Simulation summary

Crystal & Space group & System & Theory & Phonon-limited resistivity at 300 K in r2SCAN, with any correction for spin-orbit coupling [μΩ cm] & Mean free path of electrons at 300 K in r2SCAN, with any correction for spin-orbit coupling [nm] \\
\hline
Li$_{2}$La$_{2}$Se$_{3}$ (lithium lanthanum selenide) & R-3m, no. 166 & spin-orbit: if heavy & phonons alone in r²SCAN, at 300 K & 61.24 & 6.1 \\